First-principles data

formula, space group, system, method, remark, result
Ba2HfSe2S2, I4/mmm, at 300 K, r2SCAN+rVV10, -, phonon thermal conductivity (κ_ph) 2.3 W/(m K); k_L (no isotope scattering) 2.3 W/(m K); phonon thermal conductivity κ_ph in grains of size 100 nm 1.8 W/(m K); lattice thermal diffusivity 1.6 mm²/s; isochoric heat capacity Cv 1.38 MJ/(m³ K); anharmonic phonon linewidth as a percentage of phonon frequency (weighted by heat capacity) 3.3
SrGa2S4, I422, at 600 K, DFT (r2SCAN), -, lattice thermal conductivity along the a axis 0.95 W/(m K); lattice thermal conductivity along [010] 0.95 W/(m K); lattice thermal conductivity along the c axis 3.4 W/(m K)
La4N2S3, C2/c, for T = 300 K, DFT (r2SCAN), -, phonon thermal conductivity (κ_ph) 1.8 W/(m K); k_L (no isotope scattering) 1.8 W/(m K); phonon thermal conductivity κ_ph in grains of size 100 nm 1.3 W/(m K); lattice thermal diffusivity 1.2 mm²/s; isochoric heat capacity Cv 1.57 MJ/(m³ K); anharmonic phonon linewidth as a percentage of phonon frequency (weighted by heat capacity) 2.7
GaGeAsS, P3m1, for T = 600 K, r2SCAN+rVV10, -, lattice thermal conductivity along the a axis 13 W/(m K); lattice thermal conductivity along [010] 13 W/(m K); lattice thermal conductivity along the c axis 1.2 W/(m K)
AgBS2, R3c, at 300 K, DFT (r2SCAN), -, phonon thermal conductivity (κ_ph) 0.46 W/(m K); k_L (no isotope scattering) 0.46 W/(m K); phonon thermal conductivity κ_ph in grains of size 100 nm 0.42 W/(m K); lattice thermal diffusivity 0.30 mm²/s; isochoric heat capacity Cv 1.55 MJ/(m³ K)
BaGeIrO6, P312, for T = 600 K, DFT (r2SCAN), -, phonon thermal conductivity (κ_ph) 2.8 W/(m K); k_L (no isotope scattering) 2.8 W/(m K); phonon thermal conductivity κ_ph in grains of size 100 nm 2.3 W/(m K); lattice thermal diffusivity 1.1 mm²/s; isochoric heat capacity Cv 2.62 MJ/(m³ K); anharmonic phonon linewidth as a percentage of phonon frequency (weighted by heat capacity) 3.4
BaMnS2, Cmcm, at 300 K, r2SCAN+rVV10, -, phonon thermal conductivity (κ_ph) 1.6 W/(m K); k_L (no isotope scattering) 1.6 W/(m K); phonon thermal conductivity κ_ph in grains of size 100 nm 1.2 W/(m K); lattice thermal diffusivity 1.0 mm²/s; isochoric heat capacity Cv 1.55 MJ/(m³ K); anharmonic phonon linewidth as a percentage of phonon frequency (weighted by heat capacity) 4.4
Lu3ScO6, R-3, for T = 600 K, DFT (r2SCAN), -, lattice thermal conductivity along the a axis 6.3 W/(m K); lattice thermal conductivity along [010] 6.3 W/(m K); lattice thermal conductivity along the c axis 5.5 W/(m K)
SrHfO3, Pnma, at 600 K, DFT (r2SCAN), -, lattice thermal conductivity along the a axis 2.5 W/(m K); lattice thermal conductivity along [010] 2.5 W/(m K); lattice thermal conductivity along the c axis 2.5 W/(m K)
Nb5Si3, I4/mcm, at 600 K, DFT (r2SCAN), "metallic, and in good metals electrons carry most of the heat; by r2SCAN, their part is 29 W/(m K) at 300 K; the lattice part leaves out scattering by electrons, so may be too high", phonon thermal conductivity (κ_ph) 13 W/(m K); k_L (no isotope scattering) 13 W/(m K); phonon thermal conductivity κ_ph in grains of size 100 nm 7.5 W/(m K); lattice thermal diffusivity 5.4 mm²/s; isochoric heat capacity Cv 2.48 MJ/(m³ K); anharmonic phonon linewidth as a percentage of phonon frequency (weighted by heat capacity) 0.91
half-Heusler HfCoBi, F-43m, for T = 300 K, DFT (r2SCAN), -, phonon thermal conductivity (κ_ph) 21 W/(m K); k_L (no isotope scattering) 21 W/(m K); phonon thermal conductivity κ_ph in grains of size 100 nm 13 W/(m K); lattice thermal diffusivity 10 mm²/s; isochoric heat capacity Cv 2.03 MJ/(m³ K); anharmonic phonon linewidth as a percentage of phonon frequency (weighted by heat capacity) 0.59
Ca5Al2Si2N8, Pbcn, at 600 K, DFT (r2SCAN), -, phonon thermal conductivity (κ_ph) 2.8 W/(m K); k_L (no isotope scattering) 2.8 W/(m K); phonon thermal conductivity κ_ph in grains of size 100 nm 2.4 W/(m K); lattice thermal diffusivity 0.96 mm²/s; isochoric heat capacity Cv 2.90 MJ/(m³ K); anharmonic phonon linewidth as a percentage of phonon frequency (weighted by heat capacity) 3.7